Crystal; Space group; Theory; Magnetic moment per formula unit [μB]
Pb2PaO4Cl; P4/mmm; r2SCAN+rVV10; 0.00